DFT results

With r2SCAN+rVV10 and r2SCAN, we obtain for Rb2S3 [Cmc21] a position of the strongest infrared absorption band of 447 cm-1, an IR intensity of the most intense mode of 222 km/mol, a total IR intensity of 518 km/mol and a maximum polar-mode LO frequency ω_LO of 466 cm-1.
Calculations on monoclinic GeSi2As3 [Cm, monoclinic] with r2SCAN+D4 yield an E_exf per unit area of 14.6 meV Å⁻² and a non-dispersion part of the exfoliation energy of 3.27 meV Å⁻².
With r2SCAN+U+rVV10, we obtain for monoclinic Cu(NH3)2CO3 [P2_1/c, monoclinic] a mean Bader atomic volume of copper of 10.8 Å3, a mean Bader atomic volume of carbon of 3.2 Å3, a mean Bader atomic volume of oxygen of 14.8 Å3, a mean Bader atomic volume of nitrogen of 14.5 Å3 and a mean Bader atomic volume of hydrogen of 3.0 Å3.
With DFT (r2SCAN), we obtain for orthorhombic SrPd2Al5 [Immm, orthorhombic] an ε″ (interband, 0.5 eV) of 52, an ε″ (interband, 0.75 eV) of 40, an ε″ (interband, 1 eV) of 36, an ε″ (interband, 1.25 eV) of 29, an ε″ (interband, 1.5 eV) of 19 and an ε″ (interband, 2 eV) of 16.
Calculations on RbNa2GaP2 [Ibam] with r2SCAN+rVV10 yield a Rb 4p orbital occupancy per atom of 6.0, a DOS-weighted average of E − E_VBM over occupied Rb 4p states of -12.32 eV, a Ga 4s orbital occupancy per atom of 1.0, a DOS-weighted average of E − E_VBM over occupied Ga 4s states of -6.78 eV, a Ga 4p orbital occupancy per atom of 2.0 and a P 3p orbital occupancy per atom of 4.3.
Calculations on monoclinic Ba2SnF8 [C2/m, monoclinic] with DFT (r2SCAN) yield a density of 4.48 g/cc.
With DFT (r2SCAN), we obtain for tetragonal La2Fe2In [P4/mbm, tetragonal] a formation energy per atom of -0.05 eV per atom.
With DFT (r2SCAN), we obtain for YRhPdSn [F-43m] an ε″ (interband, 3 eV) of 8.5 and an ε″ (interband, 5 eV) of 11.
Calculations on hexagonal SmCo3B2 [P6/mmm, hexagonal] with DFT (r2SCAN) yield a modulus of rigidity (G) of 132 GPa, an elastic modulus (E) of 325 GPa, a Poisson's ratio of 0.23, a density of 8.78 g/cc, a K of 200 GPa and a Ranganathan–Ostoja-Starzewski anisotropy index of 0.07.
Calculations on the hexagonal C (0001)/tetragonal CoPt (100) interface with r2SCAN+rVV10 yield a work of separation of 0.840 J/m², a shortest interatomic distance across the interface of 2.39 angstrom and a contact potential difference of -0.271 eV.
Calculations on orthorhombic Ca2SnN [Cmcm, orthorhombic] with DFT (r2SCAN) yield a fraction of daylight transmitted by a 10-nm-thick film of 41 %, a spectral extent of optical hyperbolicity of 2.07 eV and an average imaginary part of the interband relative permittivity (800–2500 nm) of 4.0.
With r2SCAN with HSE06 band edges, we obtain for an Er-site vacancy in rhombohedral NaErS2 [R-3m, rhombohedral] (growth conditions most conducive to defect formation) (remark: further charges may be stable) a defect formation energy of the +3 charge state for E_F at the valence band edge of 1.24 eV, a defect formation energy of the +2 charge state for E_F at the valence band edge of 1.72 eV, a defect formation energy of the +1 charge state for E_F at the valence band edge of 1.99 eV, a defect formation energy of the 0 charge state for E_F at the valence band edge of 3.42 eV, a defect formation energy of the -1 charge state for E_F at the valence band edge of 4.27 eV and a defect formation energy of the -2 charge state for E_F at the valence band edge of 5.37 eV.
With DFT (r2SCAN), we obtain for tetragonal Sc3O4At [P4/mmm, tetragonal] a formation energy per atom of -3.27 eV per atom.
With DFT (r2SCAN), we obtain for orthorhombic barium monosilicide (BaSi) [Cmcm, orthorhombic] a lowest optical phonon frequency at Γ (imaginary shown as negative) of 76.17 cm-1.
With hybrid DFT (HSE06), we obtain for a substitutional P impurity at the Si site adjacent to a substitutional P impurity at the Si site in quartz (silicon(IV) oxide) [P3_221, trigonal] (remark: the host may rearrange around P_Si–P_Si(0)) a complex binding energy (positive if bound) for neutral defects of 3.07 eV.
With DFT (r2SCAN), we obtain for tetragonal Mg2IrPt [P4/mmm, tetragonal] an electronic density of states at the Fermi level N(E_F) of 0.28 per eV per atom.
Calculations on hexagonal HfNi6Ge [P-6m2, hexagonal] with DFT (r2SCAN) yield a density of states N(E) averaged over approximately E_F ± 0.2 eV of 0.476 states/eV per atom.
Calculations on a Ba-site vacancy in barylite-1O (BaBe2Si2O7) (growth conditions most conducive to defect formation) with r2SCAN with HSE06 band edges yield a defect formation energy of the +1 charge state for E_F at the valence band edge of 5.01 eV, a defect formation energy of the -1 charge state for E_F at the valence band edge of 5.69 eV and a defect formation energy of the -2 charge state for E_F at the valence band edge of 7.99 eV.
Calculations on Be on Al's site in MgAl2Te2S2 [R-3m] with the study of a defect (r2SCAN+rVV10, along one configuration coordinate) yield a RT width of the acceptor PL band of 0.34 eV and a Huang–Rhys parameter S of the defect center of 7.6.
Calculations on trigonal GaAl2AsN2 [P3m1, trigonal] with DFT (LDA) (remark: doubtful: it includes the strain energy of another functional's geometry) yield a formation energy per atom of -0.84 eV per atom.
Calculations on monoclinic Zr4Ga2BC [P2/m, monoclinic] with HISS yield a calculated band-gap energy of 0.00 eV.
With DFT (r2SCAN), we obtain for the (10-10) face of rhombohedral Mg4Au3In [R-3m, rhombohedral] (6.8 Å thin film) (remark: doubtful: the cells may differ in a second way, such as a distortion that only some of them made, so their differences needn't come from the stated change) an E_vac − E_F of 3.90 eV.
With DFT (r2SCAN), we obtain for orthorhombic diindium trioxide (In2O3) [Pnnm, orthorhombic] a density of 5.131 g/cc, a ⟨d_NN⟩ of 2.043 angstrom, a cell length a of 3.956 angstrom, a b of 11.50 angstrom, a length of lattice vector c of 3.950 angstrom and an average nearest-neighbor distance at the 4-coordinate In site of 2.124 angstrom. Experiment gives In2O3 (bixbyite, Ia-3) a density of 7.12 g/cm³ (theoretical density from X-ray cell).
Calculations on holes in the valence band of zinc aluminate spinel [Fd-3m, cubic] with HSE06+SOC yield a thermopower at 300 K for a doping level of 1e+18 cm⁻³ of 730 μV K⁻¹, a thermopower at 300 K for a doping level of 1e+19 cm⁻³ of 531 μV K⁻¹, a thermopower at 300 K for a doping level of 1e+20 cm⁻³ of 334 μV K⁻¹ and a thermopower at 300 K for a doping level of 1e+21 cm⁻³ of 146 μV K⁻¹.